Simulation summary

compound  space group  functional  r2SCAN isobaric heat capacity at 300 K [J/(mol K)]  lab value
ZnO  F-43m  r²SCAN, quasi-harmonic to first order, at constant pressure, with the electrons' part, if any  40.2  ZnO (zincite, P63mc): heat capacity 40.25 J/(mol K) (298 K)
RbBa3TaO6  R-3c  r²SCAN, quasi-harmonic to first order, at constant pressure, with the electrons' part, if any  241  -
Ruddlesden-Popper Ba2SnO4  I4/mmm  r²SCAN, quasi-harmonic to first order, at constant pressure, with the electrons' part, if any  151.2  -
Ca2Al3O6  I-43m  r²SCAN, quasi-harmonic to first order, at constant pressure, with the electrons' part, if any  192  -
Ta4Mo3Rh  Pmmm  r²SCAN, quasi-harmonic to first order, at constant pressure, with the electrons' part, if any  192.8  -
antiperovskite Y3SnC  -  r²SCAN, quasi-harmonic to first order, at constant pressure, with the electrons' part, if any  116.5  -
ZnAl2  P-3m1  r²SCAN, quasi-harmonic to first order, at constant pressure, with the electrons' part, if any  72.9  -
corundum-type Mg4Ta2O9  -  r²SCAN, quasi-harmonic to first order, at constant pressure, with the electrons' part, if any  280  -